Q: What does r2SCAN give for Mg₂AuZn in P4/mmm, No. 123?
A: The ε2^inter(0.5 eV) is 47, the ε2^inter(0.75 eV) is 62, the ε2^inter(1 eV) is 55, the ε2^inter(1.25 eV) is 62, the ε2^inter(1.5 eV) is 28 and the ε2^inter(2 eV) is 11.

Task: estimate the HSE06 result for BaSrY₄O₈ in Pmc2₁, No. 26.
Answer: electronic contribution to the dielectric constant 3.74, RI 1.93, optical anisotropy Δn 0.034, normal-incidence reflectance below the band gap 0.101 and electronic polarizability 24.1 Å³ per formula unit

Q: What does HSE06 give for MoTe₂O₇ in P2₁/c, No. 14?
A: The calculated energy band gap is 4.04 eV.

Task: estimate the r2SCAN+rVV10 result for a NdCd (110)/CdZnTe₂ (100) [zincblende (110)] junction (remark: this method failed a lab check: work of separation).
Answer: ideal work of separation (W_sep) 1.32 J m-2

Q: What does r2SCAN give for MgSn2O5 in Cmcm?
A: The heat of formation is -2.09 eV atom⁻¹.

Q: What does r2SCAN give for amorphous Y2O3 on monolayer WSe2 (remark: a learned potential made the glass; this method failed its lab check)?
A: The mass density of the insulator is 4.997 g cm⁻³ and the ion-clamped dielectric constant of the insulator is 3.810.

Task: estimate the r2SCAN+rVV10 result for Y₅TeSe₅ in C2/m, No. 12.
Answer: Y 4d partial density of states at the Fermi level per eV per Y atom 0.63, Te 5s partial density of states at the Fermi level per eV per Te atom 0.004, Te 5p partial density of states at the Fermi level per eV per Te atom 0.074 and Se 4p partial density of states at the Fermi level per eV per Se atom 0.061

Q: What does HSE06+SOC give for electrons in AgInTeS in Cc?
A: The (S²σ/τ)_max at T = 300 K is 1.4 ×10¹⁰ W/(m K² s), the (S²σ/τ)_max at T = 600 K is 3.7 ×10¹⁰ W/(m K² s) and the (S²σ/τ)_max at T = 900 K is 6.6 ×10¹⁰ W/(m K² s).

Q: What does r2SCAN give for TiCoRhCu in Pmmm, No. 47?
A: The Fermi-level density of states is 0.36 per eV per atom.

Q: What does r2SCAN+rVV10 give for C₆H₈CdN₁₀O₄(001) in C2/c, No. 15 (H termination above H, C, a half layer of N, O, CNH, C, 2 N and H)?
A: The vertical relaxation of surface hydrogen (negative towards the centre of the slab) is 0.11 Å.

Task: estimate the r2SCAN+rVV10 result for BaGe2S5 in Fd-3m.
Answer: electron effective mass for density of states calculations 3.7 mₑ, effective density of states at the conduction band edge at 300 K 1.7e+20 cm^-3, energy difference between the first and second conduction bands 0.00 eV, mh* 1.1 mₑ, hole density-of-states effective mass 3.3 mₑ and effective density of states in the valence band at 300 K 1.5e+20 cm^-3

Task: estimate the r2SCAN+D3(BJ)+SOC result for Mg2RuGa3 in R-3m (-1% biaxial strain in the (0001) plane).
Answer: atomic volume 15.9 Å³ per atom